Simulation summary

[r2SCAN+rVV10] YGe₃(010) (Cmcm)/InN(101̄0) (P6₃mc): shortest film–substrate distance = 1.93 Å, interfacial dipole energy = 0.34 eV
[GGA-PBEsol] Ba₃CaTi₄O₁₀ in I4/mmm, #139, on the lattice of Ba3EuTi4O10: mean nearest-neighbour distance = 2.129 Å, average of the 12 shortest interatomic distances from the Ca site = 2.801 Å
[r2SCAN+rVV10 with HSE06 band edges] TiW(100) (Fd3̄m) [bcc (100)]/BiF₃(010) (Pnma) interface (remark: this method failed a lab check: a barrier's change between two metals on one substrate): hole barrier height = 4.66 eV
[r2SCAN+U] nickel(III) phosphate (NiPO₄) in Pnma, #62: computed VBM-to-CBM gap of the insulating spin channel = 2.90 eV
[Stillinger-Weber (force field)] Zn₃SeTe₂ in Cc, #9 (remark: without LO-TO splitting): highest Γ-point phonon frequency = 312 cm-1
[r²SCAN] ordered Sc₀.₅Al₀.₅N in P4/nmm, #129, at 3 GPa: lowest zone-center optical phonon frequency (negative if imaginary) = 129.3 cm-1
[r²SCAN] FeRh₃ in I4/mmm, #139: elastic tensor component C11 = 340 GPa, elastic tensor component C12 = 208 GPa, elastic tensor component C13 = 184 GPa, elastic tensor component C33 = 347 GPa, elastic tensor component C44 = 158 GPa, elastic tensor component C66 = 173 GPa
[r2SCAN with HSE06 band edges] bismuth orthoarsenate (BiAsO₄) in P2₁/c, #14, F at the O position, site 4e at 0.16 0.5 0.24: (+1/−1) charge transition level above the VBM = 2.69 eV, (+1/−1) charge transition level below the CBM = 2.12 eV
[r2SCAN with HSE06 band edges] ZnAu₂F₈ in P2₁/c, #14, In at the Zn position (remark: further charges may be stable): (+1/0) charge transition level above the VBM = 2.46 eV, (+1/0) charge transition level below the CBM = 1.46 eV
[r²SCAN] Ag2Au8Ga in C2/m: ⟨V_Bader⟩(Ag) = 15.5 Å^3, ⟨V_Bader⟩(Au) = 18.4 Å^3, ⟨V_Bader⟩(Ga) = 12.8 Å^3
[r²SCAN] Sr₂AgZn₄Al₃ in P4̄m2, #115: ρλ along the worst axis = 19.4 ×10⁻¹⁶ Ω m²
[r²SCAN] bismuth orthoniobate (BiNbO₄) in Pbcn, #60: high-frequency dielectric constant ε_∞ (r2SCAN) = 5.74
[r²SCAN] xenotime-type holmium(III) arsenate: elastic tensor component C11 = 269 GPa, elastic tensor component C12 = 44.4 GPa, elastic tensor component C13 = 98.9 GPa, elastic tensor component C33 = 342 GPa, elastic tensor component C44 = 69.5 GPa, elastic tensor component C66 = 21.8 GPa
[GGA-PBEsol] Sr₂CuZn in R3m, #160, +3.6% uniaxial strain along [11-20], other dimensions held: lowest zone-center optical phonon frequency (negative if imaginary) = 65.45 cm-1
[r²SCAN] bismuth indate (BiInO₃) in R3̄, #148: energy separation between the two highest valence bands = 0.00 eV
[r2SCAN+rVV10] Cs₄GeSb₂Cl₁₂ in R3̄m, #166: Sb–Cl nearest-neighbor distance = 2.50 Å, Ge–Cl nearest-neighbor distance = 2.60 Å, Cs–Cl nearest-neighbor distance = 3.69 Å
[r²SCAN] TiTaVIr in F4̄3m, #216: E_form = -0.56 eV per atom
[r²SCAN] La4AgAl in P21/m: theoretical density = 6.23 g cm⁻³, hydrostatic bulk modulus = 36.5 GPa
[r²SCAN] PdCr₂S₄ in Fd3̄m, #227: D(E_F) = 0.43 per eV per atom
[r2SCAN+rVV10] Ag₂SiTeS₄ in P1, #1: DOS effective mass m_d* of the conduction band = 2.3 m0, effective density of states in the conduction band at 300 K = 8.7e+19 cm^-3, energy difference between the first and second conduction bands = 0.65 eV, m_h* = 1.1 m0, hole density-of-states effective mass = 1.8 m0, effective density of states for holes at T = 300 K = 6.1e+19 cm^-3
[r²SCAN] Pt₂AgZn in R3̄m, #166: bulk modulus = 179 GPa
[r²SCAN] Cu₁₆Be₃Al₂ in Fm3̄m, #225: theoretical density = 7.63 g cm⁻³, energy relative to the most stable decomposition products = 58 meV/atom, cohesive energy (E_coh) = 3.90 eV per atom, N(E_F) = 0.33 per eV per atom
[PBEsol+SOC] gadolinium scandium oxide (GdScO₃) in Pnma, #62, -3% uniaxial strain along [001]: computed energy gap = 3.16 eV
[r2SCAN+SOC] C12H8F2N2O2 in P-1: spin splitting of the valence band = 0.00 meV, valence-band spin-splitting coefficient α = 0.00 eV Å, conduction-electron spin splitting = 0.00 meV, conduction-band spin-splitting coefficient α = 0.00 eV Å
[r²SCAN] CaHf₂WO₈ in Cmmm, #65: DOS effective mass m_d* of the conduction band = 1.3 m0, effective density of states in the conduction band at 300 K = 3.6e+19 cm^-3, energy difference between the first and second conduction bands = 0.48 eV, m_h* = 2.6 m0, hole density-of-states effective mass = 2.7 m0, effective density of states for holes at T = 300 K = 1.1e+20 cm^-3
[r2SCAN+rVV10] NaCl-type praseodymium monoarsenide, dilute V solute (remark: it replaces Pr; 4f moments left out): solution enthalpy at the solid solubility limit = 1.99 eV, volume change = -17.8 Å³ per solute atom, solute magnetic moment = 2.4 Bohr magnetons
[r²SCAN] TiZnIn in P63/mmc: V/N = 17.7 A^3/atom
[r²SCAN] OsAs₄ in C222₁, #20: V/N = 19.0 A^3/atom
[r2SCAN+U+rVV10] RbBiCoCl₆ in C2, #5: effective mass of holes in the b direction = 5.5 m0, hole effective mass at 13° from the c axis = 6.9 m0, effective hole mass along a direction tilted 13° from the normal to the b–c plane = 8.8 m0
[r²SCAN] Th₂Ge(1 0 1) surface in I4/mcm, #140: specific surface energy = 1.36 J m⁻²
[r2SCAN+U shifted to the HSE06 gap] Ni₂Mn₃Sb(PO₄)₆ in P1, #1: index of refraction at 589 nm for light polarized 44° from the c-axis = 1.79, 589 nm refractive index along an indicatrix axis inclined at 30° to a = 1.82, RI at 589 nm (vibration direction 4° from b) = 1.85
[r2SCAN with HSE06 band edges] HoPdBi in F-43m, Sn on Bi's site, in the growth that favours it most (remark: Its formation energy is below zero at every Fermi level, so either the crystal takes up this defect in bulk, or a competing phase that would limit it isn't listed): formation energy for E_F in the middle of the band gap = -0.36 eV